DFT results

| Compound | Space group | Method | Result |
|---|---|---|---|
| AgIS2Se2W2 | Pc | r²SCAN+rVV10 | E_f -0.62 eV per atom |
| FePd5Pt6 | Cmmm | r2SCAN | stiffness coefficient c44 93.3 GPa; stiffness coefficient c55 95.1 GPa; stiffness coefficient c66 113 GPa |